Simulation summary

Formula	Symmetry	System	Theory	Energy relative to the solution obtained from ferromagnetic initial spins [meV per V atom]
Cs2KVBr6	No. 225	without spin polarization	r2SCAN	1355